Computed values

When Tm_Ba in triclinic Ba₃Si₂B₆O₁₆ in P1̄ (site 1a at 0 0 0, in the growth that favours it most) is calculated with r²SCAN with HSE06 band edges (remark: further charges may be stable), the formation energy with Fermi level at valence band top (charge +1) is -3.18 eV.